| Compound | Space group | System | Functional | Remark | Result |
|---|---|---|---|---|---|
| LiNdBi | Pnma | (101) surface | r²SCAN+rVV10 | - | surface energy σ 0.9 J/m^2 |
| Sr2Zn2Sb2O | P6_3/mmc | - | HSE06 + SOC | - | undoped conductivity σ divided by scattering time τ at 600 K 0.00066 ×10¹⁸ per Ω m s; undoped conductivity σ divided by scattering time τ at 900 K 0.024 ×10¹⁸ per Ω m s |
| BaFe2S4 | Fddd | - | r2SCAN meta-GGA | - | ρ_calc 3.59 g/cc; energy above the convex hull of competing phases 6 meV per atom; cohesion energy 4.48 eV/atom |
| Be2TeSe | I-42d | - | HSE06+D3 | - | average volume per atom 19 Å³/atom |
| BaRu2O6 | Pbam | - | r2SCAN meta-GGA | - | minimum ruthenium–oxygen bond distance d_min 1.91 Å; minimum barium–oxygen bond distance d_min 2.68 Å |
| W2Be3Si | P4332 | - | r2SCAN meta-GGA | - | computed band gap 0.0 eV |
| Ge2Br3F | C2/m | - | r²SCAN + SOC | - | r2SCAN band gap with spin-orbit coupling 2.72 eV |
| zircon-type LuVO4 | I41/amd | +1% uniaxial strain along [110] | DFT (PBEsol) | - | electron effective mass m* 1.10 m₀ |
| Sr2ZnS3 | Pnma | p-type transport | r²SCAN + SOC | - | S at carrier concentration 1e+18 cm⁻³ and T = 300 K 567 uV/K; S at carrier concentration 1e+19 cm⁻³ and T = 300 K 372 uV/K; S at carrier concentration 1e+20 cm⁻³ and T = 300 K 198 uV/K; S at carrier concentration 1e+21 cm⁻³ and T = 300 K 45 uV/K |
| CdAs2 | I4_122 | (100) surface plane, top layer half a layer of Cd, then As, from the bulk band edges | HSE06 hybrid DFT | - | surface electron affinity χ 3.7 eV |
| Sr3PoO6 | P21/c | - | r2SCAN meta-GGA | - | minimum polonium–oxygen bond distance d_min 2.04 Å; minimum strontium–oxygen bond distance d_min 2.42 Å |
| Hf5Ti | Imm2 | - | r2SCAN meta-GGA | - | density of states at the Fermi level 0.70 per eV per atom |
| scolecite (CaAl2Si3O10·3H2O) | - | - | r2SCAN meta-GGA | - | E(VB) − E(VB−1) 0.00 eV |
| alpha-PtO2 | P6_3mc | electron self-trapping | r²SCAN+rVV10 | no self-trapped carrier was found | self-trapping energy 0.00 eV |
| Ca6HfSe5S3 | Fmm2 | - | r²SCAN+D3(BJ) | - | mean high-frequency relative permittivity 5.049; n_avg (long-wavelength limit, mean over directions) 2.247 |
| Er3B5O12 | Pmna | - | r2SCAN meta-GGA | - | E_form -3.2 eV/atom |